Tl$_{3}$Zn$_{2}$MnF$_{9}$ (P$\bar{3}$m1) by r2SCAN+U => formation energy -2.4 eV/atom
FeSe$_{2}$O$_{5}$ (Pbcn) by r2SCAN+U => formation energy -1.1 eV/atom
HoMnO$_{3}$ (P6$_{3}$cm) by optB88-vdW => formation energy -3.0 eV/atom
NaMgNpBr$_{6}$ (P$\bar{3}$1c) by r2SCAN+rVV10 => formation energy -1.8 eV/atom
KAgCl2 (P21/c) by r2SCAN+rVV10 => formation energy -1.5 eV/atom
TiS3 (P21/m) by r2SCAN+D3(BJ) => formation energy -1.2 eV/atom
Y$_{5}$Ag$_{2}$Si$_{2}$ (Cmce) by DFT-r2SCAN => formation energy -0.5 eV/atom
ScPtNS (P4/mmm) by DFT-HSE06 (remark: doubtful: it includes the strain energy of another functional's geometry) => formation energy -0.7 eV/atom
KLiMnO$_{2}$ (C2/m) by r2SCAN+U => formation energy -1.9 eV/atom
SrLa$_{2}$NiS$_{2}$ (P$\bar{3}$m1) by DFT-r2SCAN => formation energy -1.6 eV/atom
TaTiCo$_{6}$ (P4/nmm), 2 + 2 superlattice by MACE-MPA-0 (machine-learned potential) => formation energy -0.2 eV/atom
Bi$_{2}$Te (P$\bar{3}$m1) by rev-vdW-DF2 => formation energy -0.1 eV/atom
Ni$_{2}$Cu$_{3}$ (R$\bar{3}$m) by DFT-r2SCAN => formation energy 0.0 eV/atom
VAsO$_{5}$ (C2) by DFT-r2SCAN => formation energy -1.5 eV/atom
Bi$_{4}$Sb$_{2}$S$_{3}$ (P$\bar{3}$m1) by TM (remark: doubtful: it includes the strain energy of another functional's geometry) => formation energy -0.2 eV/atom
C$_{14}$H$_{14}$CdN$_{2}$O$_{5}$S$_{2}$ (C2/c) by r2SCAN+rVV10 => formation energy -0.3 eV/atom